First-principles data

With r²SCAN-L, we obtain for tetragonal ordered Zr0.5Ti0.5PdCuAl (P-4m2) (uniaxial [001] strain of +2.25%, laterally clamped) a DOS within ~0.2 eV of EF of 0.474 states/eV per atom, an energy difference ΔE with respect to the unstrained lattice of 3.944 meV atom⁻¹ and a uniaxial normal stress (compression negative) of 3.671 GPa.
With BEEF-vdW, we obtain for tetragonal Ag2ZnGeTe4 (I-42m) a DOS within ~0.2 eV of EF of 0.150 states/eV per atom.
With DFT (LDA), we obtain for hexagonal RuCu3 (P-6m2) a DOS within ~0.2 eV of EF of 0.748 states/eV per atom.
Calculations on orthorhombic VHf2NbC4 (Pmmm) with DFT (LDA) yield a DOS within ~0.2 eV of EF of 0.400 states/eV per atom.
Calculations on TaNbC2 (P-3m1) with DFT-r2SCAN (remark: doubtful) yield a DOS within ~0.2 eV of EF of 0.488 states/eV per atom.
With DFT-PBEsol, we obtain for rutile VO2 (P42/mnm) (+3% shear strain between [001] and [100]) a DOS within ~0.2 eV of EF of 0.510 states/eV per atom, a degree of spin polarisation around EF of 82.48 %, a largest single-site spin moment (m_max) of 1.015 μB, an energy difference ΔE with respect to the unstrained lattice of 3.648 meV atom⁻¹ and a shear stress of 4.002 GPa.
Calculations on Nb2AlN (P63/mmc) (-2.4% biaxial strain in the (10-10) plane) with PBEsol+D3(BJ)-ATM yield a DOS within ~0.2 eV of EF of 0.290 states/eV per atom.
Calculations on W2SeTe3 (Pm) (+0.75% biaxial strain in the (001) plane) with revTPSS yield a DOS within ~0.2 eV of EF of 0.213 states/eV per atom.
Calculations on NbVI6 (P-31m) with DFT (LDA) yield a DOS within ~0.2 eV of EF of 0.794 states/eV per atom, a degree of spin polarisation around EF of 71.17 % and a largest single-site spin moment (m_max) of 2.030 μB.
With DFT-r2SCAN, we obtain for orthorhombic Co2PtNi (Amm2) (under biaxial strain of -4.5% in the (100) plane) (remark: doubtful: the average over energy may be far from the value at the Fermi level itself, and can even change the other way) a DOS within ~0.2 eV of EF of 0.799 states/eV per atom and a degree of spin polarisation around EF of -67.99 %.
Calculations on the (110) surface of Nb2MoZn (P4/mmm) (11.5 Å film) with DFT-HSE06 yield a DOS within ~0.2 eV of EF of 0.582 states/eV per atom.
Calculations on Ti3Sn (I4/mmm) with DFT-r2SCAN yield a DOS within ~0.2 eV of EF of 1.039 states/eV per atom, an average band velocity magnitude at EF of 2.556 10⁵ m/s, a polarization-averaged intraband plasma energy of 3.361 eV, a basal-plane Drude plasma energy ħω_p of 3.556 eV, an orientation-averaged ρλ product of 13.16 10⁻¹⁶ Ω m² and an ab-plane ρ × λ of 13.02 10⁻¹⁶ Ω m².
Calculations on cubic Cr6IrRh (Pm-3) (under biaxial strain of +1% in the (001) plane) with DFT-r2SCAN yield a DOS within ~0.2 eV of EF of 1.447 states/eV per atom and a mean in-plane stress (negative in compression) of 4.874 GPa.
With DFT-HSE06, we obtain for tetragonal CuAgSb (P4/nmm) a DOS within ~0.2 eV of EF of 0.310 states/eV per atom, a Hill-averaged shear modulus GH of 26.70 GPa, an aggregate Young's modulus Y (VRH) of 72.31 GPa, an elastic stiffness coefficient c11 of 107.5 GPa, an elastic stiffness coefficient c12 of 63.29 GPa and an elastic stiffness coefficient c13 of 66.74 GPa.
Calculations on tetragonal ordered W1.5Mo1.5Al (P-4m2) with DFT-PBEsol yield a DOS within ~0.2 eV of EF of 0.871 states/eV per atom, a Hill-averaged shear modulus GH of 72.84 GPa, an aggregate Young's modulus Y (VRH) of 198.9 GPa, an elastic stiffness coefficient c11 of 402.3 GPa, an elastic stiffness coefficient c12 of 118.5 GPa and an elastic stiffness coefficient c13 of 222.7 GPa.
With DFT-r2SCAN, we obtain for a thin (10-10)-oriented layer of MgNi2In (ca. 11 Å thick, in the ordered crystal's own setting, outermost In sites occupied by Ga) a DOS within ~0.2 eV of EF of 0.707 states/eV per atom.
Calculations on trigonal Rh4NiCu (P3m1) (-2.4% [0001] uniaxial strain) with SCAN+rVV10 yield a DOS within ~0.2 eV of EF of 1.196 states/eV per atom, a degree of spin polarisation around EF of -2.32 % and a largest single-site spin moment (m_max) of 0.974 μB.
Calculations on NbFe3 (Pm-3m) with DFT-r2SCAN yield a DOS within ~0.2 eV of EF of 0.933 states/eV per atom, an average band velocity magnitude at EF of 2.325 10⁵ m/s, a degree of spin polarisation around EF of -94.69 % and a largest single-site spin moment (m_max) of 2.075 μB.
Calculations on BaPbIrGe2 (I4mm) with r²SCAN+rVV10 yield a DOS within ~0.2 eV of EF of 0.335 states/eV per atom.
Calculations on tetragonal Al8Pb (I4/mmm) with DFT-HSE06 yield a DOS within ~0.2 eV of EF of 0.372 states/eV per atom.
With DFT-r2SCAN, we obtain for cubic ordered In0.75Ga0.25 (Pm-3m) a DOS within ~0.2 eV of EF of 0.472 states/eV per atom and an average band velocity magnitude at EF of 11.54 10⁵ m/s.
With vdW-DF, we obtain for the (11-20) facet of rhombohedral hafnium indium carbide (Hf2InC) (R3m) (d_slab = 9.8 Å) a DOS within ~0.2 eV of EF of 0.695 states/eV per atom.
Calculations on tetragonal Sc2PtAl4Ge2 (I4/mmm) with MS-B86bl yield a DOS within ~0.2 eV of EF of 0.374 states/eV per atom.
With optB88-vdW, we obtain for La3Zn2N3P2 (I4/mmm) a DOS within ~0.2 eV of EF of 0.432 states/eV per atom.
Calculations on orthorhombic TaCuAl (Imma) with DFT (LDA) yield a DOS within ~0.2 eV of EF of 0.530 states/eV per atom.
With DFT-r2SCAN, we obtain for the (110) surface of ZrAuZn2 (F-43m) (9.1 Å film) a DOS within ~0.2 eV of EF of 0.456 states/eV per atom.
Calculations on orthorhombic La2ZrTaGe2 (Immm) with BEEF-vdW yield a DOS within ~0.2 eV of EF of 1.031 states/eV per atom.
With DFT-PBEsol, we obtain for tetragonal CdCuZn2Se4 (I-42m) a DOS within ~0.2 eV of EF of 0.557 states/eV per atom.
With DFT-HSE06, we obtain for the (10-10) facet of trigonal Pd2Ga2Al (P-3m1) (d_slab = 11.0 Å) a DOS within ~0.2 eV of EF of 0.328 states/eV per atom.
Calculations on orthorhombic Ba3Ga2Ge2 (Immm) (under biaxial strain of -2.4% in the (001) plane) with DFT-PBEsol yield a DOS within ~0.2 eV of EF of 0.510 states/eV per atom, an energy difference ΔE with respect to the unstrained lattice of 8.836 meV atom⁻¹ and a mean in-plane stress (negative in compression) of -1.936 GPa.
Calculations on cubic PdAg (Fd-3m) with DFT (LDA) (remark: doubtful) yield a DOS within ~0.2 eV of EF of 0.485 states/eV per atom.
With DFT-HSE06, we obtain for trigonal RhCu2Al2 (P3m1) a DOS within ~0.2 eV of EF of 0.362 states/eV per atom.